First-principles data

With DFT (r2SCAN), we obtain for the (112) surface of NaLi3(NH2)4 (space group I-4) (ending in NaLiH over H, from the bulk band edges) a surface electron affinity of 1.04 eV.

With DFT-PBEsol, we obtain for SnInNb6 (space group Pm-3) (ε = +2% along [001], all other strain components zero) an average DOS within approximately ±0.2 eV of the Fermi level of 1.475 states/eV per atom, an energy difference ΔE with respect to the unstrained lattice of 5.323 meV atom⁻¹ and a uniaxial normal stress (compression negative) of 4.442 GPa.

With r²SCAN+rVV10, we obtain for Ca2FeCoB2 (space group P-4m2) an E_exfol of 76.1 meV Å⁻², an energy of exfoliation of 165 meV atom⁻¹, a monolayer density of states at the Fermi level of 0.37 per eV per atom, a single-layer work function Φ of 3.21 eV and a net magnetic moment of the monolayer of 1.57 μB per formula unit.

With DFT (r2SCAN), we obtain for GaEr3S6 (space group Cmc2_1) an electron effective mass m_e* along the c direction of 0.76 m0, an electron effective mass along b of 0.78 m0 and an a-axis electron effective mass of 1.3 m0.

With DFT (r2SCAN), we obtain for TaBa2Li3N4 (space group C2/c) an enthalpy of formation of -1.03 eV per atom.

Calculations on Zn3Pd2Sc3Si (space group P-62m) with DFT-PBEsol (remark: without LO-TO splitting) yield a highest-frequency Γ mode without LO–TO splitting of 304 cm^-1.

Calculations on Ta5KO13 (space group Pbcm) with DFT (r2SCAN) yield a calculated minimum direct band gap of 3.78 eV and a calculated band gap with SOC of 3.70 eV.

With PET-OMAD-S (machine-learned potential), we obtain for Sc6OsRu3Au2 (space group I4mm) a B_0 of 133 GPa.

Calculations on Sn2MgAgSe4 (space group P2/m) with DFT (r2SCAN) yield a lightness (L*) of 66, an a* (CIELAB colour) of 0.00, a b* value of -9 and a CIE 1976 a,b chroma of 9.

With DD-RSH-CAM, we obtain for Nb replacing Ti in Ti3Ba4O10 (space group Fmm2) (crystallographic site 4a located at 0, 0, 0.49) (remark: further charges may be stable) an E(0/+) - E_VBM of 3.95 eV.

Calculations on CaO2 (space group Immm) (-0.75% biaxial strain in the (100) plane) with DFT (r2SCAN) yield a V/N of 12.7 Å3/atom.

Calculations on Ca8Sb5P (space group I-4) with r²SCAN+rVV10 yield a Fermi-level density of states g(E_F) in the presence of SOC of 0.56 per eV per atom.

With DFT (r2SCAN), we obtain for Ag4Mg8Ca (space group I4/mmm) an average QTAIM atomic volume of Ca of 16.4 Å3, an average QTAIM atomic volume of Mg of 11.1 Å3 and an average QTAIM atomic volume of Ag of 42.1 Å3.

Calculations on AlFe4Nb (space group F-43m) with DFT (r2SCAN) yield a rigidity modulus of 95.5 GPa, a modulus of elasticity of 237 GPa, a Poisson's ratio ν of 0.24, a ρ_calc of 7.28 g/cm^3, a bulk modulus under hydrostatic loading of 153 GPa and a universal anisotropy of 0.19.

Calculations on layered perovskite strontium orthotitanate with G0W0 with the Bethe-Salpeter equation (from r²SCAN) yield a lowest zero-momentum exciton energy E_X (G0W0/BSE) of 3.87 eV and a calculated excitonic binding energy entering the optical bandgap of 0.43 eV.

Calculations on titanic sulfate (space group R3) with DFT (r2SCAN) (remark: signs depend on the cell's orientation) yield a piezoelectric polarisation per unit strain, e11 of 0.19 C m⁻², a piezoelectric polarisation per unit strain, e14 of -0.26 C m⁻², a piezoelectric polarisation per unit strain, e15 of 0.04 C m⁻², a piezoelectric polarisation per unit strain, e22 of -0.12 C m⁻², a piezoelectric polarisation per unit strain, e31 of -0.06 C m⁻² and a piezoelectric polarisation per unit strain, e33 of 0.16 C m⁻².

Calculations on C7H19Cl2N3OPtS (space group Cc) with hybrid DFT (HSE06) yield a calculated minimum direct band gap of 4.31 eV, a calculated band gap with SOC of 4.24 eV and a calculated smallest direct gap including spin–orbit coupling (SOC) of 4.27 eV.

Calculations on AuRb2F5 (space group P4/mmm) (same cell size and shape as Rb2CuF5) with r²SCAN+rVV10 yield an average DOS within approximately ±0.2 eV of the Fermi level of 0.595 states/eV per atom.

Calculations on a (110) film of ZnPd2Fe (approx. thickness 8 Å, In instead of the outermost Zn) with TM yield a net spin moment of 0.84 μB/atom.

Calculations on NH5VBP2O9 (space group P2_1/c) with r²SCAN+U yield a T_CW of -4.8 K.

Calculations on Al4RhRu3 (space group Cmmm) with DFT-PBEsol yield an average DOS within approximately ±0.2 eV of the Fermi level of 0.624 states/eV per atom.

With DFT (r2SCAN), we obtain for Ga2Nb5Ge (space group I4/mcm) a DOS at E_F of 0.43 per eV per atom.

With r²SCAN+rVV10 with HSE06 band edges, we obtain for Sn replacing Bi in anti-K2NiF4-type Bi2Ca4O (at the allowed chemical potentials that minimize its formation energy) a defect formation enthalpy with the Fermi energy at midgap of 0.22 eV.

Calculations on MgAgInGa (space group R3m) with DFT (r2SCAN) yield an absorptive part of the interband relative permittivity at 0.5 eV of 26, an absorptive part of the interband relative permittivity at 0.75 eV of 35, an absorptive part of the interband relative permittivity at 1 eV of 33, an absorptive part of the interband relative permittivity at 1.25 eV of 30, an absorptive part of the interband relative permittivity at 1.5 eV of 31 and an absorptive part of the interband relative permittivity at 2 eV of 32.